crystal  space group  theory  excess of the smallest direct bandgap over the fundamental bandgap at the DD-r2SCANH level [eV]
calcium metavanadate  C2/m, no. 12  DD-r2SCANH  0.04